DFT results

[r2SCAN] Co₆Fe₃Pr₂Si₉ in I4/mmm (remark: 4f moments left out; the magnetic order is undecided): net spin moment = 0.13 μB per atom